1. Cs2RbKO4 [Pmm2], temperature: 300: PET-OMAD, anharmonic (SCPH), static frequency at 300 K (on a structure that the potential relaxed and DFT didn't) static frequency of the lowest optical mode at Γ at 300 K by SCPH in a learned potential 15 cm⁻¹